Computed values

We ran r²SCAN + spin-orbit coupling on B6 Ba1 Co12 (#166) and found that its hardness parameter κ is 1.30, its upper bound on (BH)_max is 72 kJ/m³ and its spin magnetization μ₀M is 0.60 T.